At the r²SCAN level, As1 Li1 Mg1 (space group F-43m, #216) (remark: signs depend on the cell's orientation) shows an electrons' part of the Pockels coefficient (r41) of 1.40 pm/V.